HISS run on Zr2N (#166) (remark: without LO-TO splitting) finished: highest zone-center phonon = 555 cm-1